Q: What does r²SCAN give for calcium palladium silicide (Ca3Pd7Si4) (#12)?
A: The plasma energy ħω_p is 3.08 eV, the root-mean-square Fermi velocity is 3.87 ×10⁵ m/s, the product of resistivity and mean free path is 21.9 ×10⁻¹⁶ Ω m², the minimum plasma energy ħω_p is 2.57 eV, the maximum Drude plasma frequency is 3.59 eV and the resistivity × MFP along the best axis is 17.0 ×10⁻¹⁶ Ω m².

Q: What does r²SCAN give for intermetallic Ti13In3 (#38)?
A: The plasma energy ħω_p is 1.27 eV, the root-mean-square Fermi velocity is 1.29 ×10⁵ m/s, the product of resistivity and mean free path is 43.9 ×10⁻¹⁶ Ω m², the minimum plasma energy ħω_p is 1.16 eV, the maximum Drude plasma frequency is 1.35 eV and the resistivity × MFP along the best axis is 40.6 ×10⁻¹⁶ Ω m².

Task: estimate the r²SCAN result for iridium aluminum boride (Ir4AlB3) (#47).
Answer: plasma energy ħω_p 4.97 eV, root-mean-square Fermi velocity 7.48 ×10⁵ m/s, product of resistivity and mean free path 15.5 ×10⁻¹⁶ Ω m², minimum plasma energy ħω_p 4.08 eV, maximum Drude plasma frequency 5.67 eV and resistivity × MFP along the best axis 11.6 ×10⁻¹⁶ Ω m²

Q: What does r²SCAN give for intermetallic HfCoRhAl (#216)?
A: The plasma energy ħω_p is 3.55 eV, the root-mean-square Fermi velocity is 5.02 ×10⁵ m/s and the product of resistivity and mean free path is 20.0 ×10⁻¹⁶ Ω m².

Task: estimate the r²SCAN result for intermetallic YIrGa3 (#11).
Answer: plasma energy ħω_p 4.26 eV, root-mean-square Fermi velocity 5.61 ×10⁵ m/s, product of resistivity and mean free path 16.3 ×10⁻¹⁶ Ω m², minimum plasma energy ħω_p 2.59 eV, maximum Drude plasma frequency 6.02 eV and resistivity × MFP along the best axis 8.67 ×10⁻¹⁶ Ω m²

Q: What does r²SCAN give for LiSrPdAs2 (I-4m2)?
A: The plasma energy ħω_p is 4.03 eV, the root-mean-square Fermi velocity is 6.84 ×10⁵ m/s, the product of resistivity and mean free path is 21.0 ×10⁻¹⁶ Ω m², the minimum plasma energy ħω_p is 3.96 eV, the maximum Drude plasma frequency is 4.06 eV and the resistivity × MFP along the best axis is 20.7 ×10⁻¹⁶ Ω m².

Q: What does r²SCAN give for lanthanum manganese copper phosphide (La2Mn3Cu9P7) (#174)?
A: The plasma energy ħω_p is 1.04 eV, the root-mean-square Fermi velocity is 2.95 ×10⁵ m/s, the product of resistivity and mean free path is 140 ×10⁻¹⁶ Ω m², the minimum plasma energy ħω_p is 0.81 eV, the maximum Drude plasma frequency is 1.39 eV and the resistivity × MFP along the best axis is 80.8 ×10⁻¹⁶ Ω m².

Task: estimate the r²SCAN result for Ti4C2ON (R-3m).
Answer: plasma energy ħω_p 5.33 eV, root-mean-square Fermi velocity 5.15 ×10⁵ m/s, product of resistivity and mean free path 9.57 ×10⁻¹⁶ Ω m², minimum plasma energy ħω_p 4.06 eV, maximum Drude plasma frequency 5.86 eV and resistivity × MFP along the best axis 8.13 ×10⁻¹⁶ Ω m²